monoclinic TaTiMo₂ intermetallic [P2/m, #10]
functional: EAM (force field)
conventional cell volume (Z = 1): 66.26 Å³
volume per atom: 16.56 Å³